Task: estimate the Boltzmann equation in r2SCAN result for Ca6FeN5 (space group C2).
Answer: proportion of the phonon thermal conductivity due to interband tunnelling at 300 K in r2SCAN 23 % and mean relative phonon linewidth at 300 K (r2SCAN) 5.0 %